Compound, Space group, System, Functional, Result
MnSi15N32, "R-3, #148", element: Mn, "a learned potential, harmonic, on a structure that the potential relaxed and DFT didn't", "lowest optical phonon at Γ (negative if imaginary) by a learned potential 314 cm⁻¹; highest phonon at Γ without the LO shift by a learned potential 1041 cm⁻¹; lowest phonon among the waves that double the cell (negative if imaginary) by a learned potential 216 cm⁻¹; most imaginary phonon (negative, or 0 if there is none) by a learned potential 0 cm⁻¹; top of the phonon spectrum by a learned potential 1043 cm⁻¹; mean phonon frequency by a learned potential 671 cm⁻¹"
Sc4RhIr2, "R-3m, #166", -, DFT-r2SCAN, states at Fermi level with spin-orbit coupling 0.56 per eV per atom; cohesive energy with spin-orbit coupling 5.85 eV/atom